| Compound | Symmetry | Method | Cell volume V [Å³] | Number of formula units Z |
|---|---|---|---|---|
| GaPPd$_{5}$ | P4/mmm | r2SCAN | 103.2 | 1 |